DFT results

At the r2SCAN+rVV10 level, Cs3LaI6 (P42/m) shows a nearest-neighbour La–I distance of 3.15 Å and a nearest-neighbour Cs–I distance of 3.81 Å.
At the r2SCAN level, SrGaO(BO3) (Pccn) shows a nearest-neighbour B–O distance of 1.36 Å, a nearest-neighbour Ga–O distance of 1.83 Å and a nearest-neighbour Sr–O distance of 2.49 Å.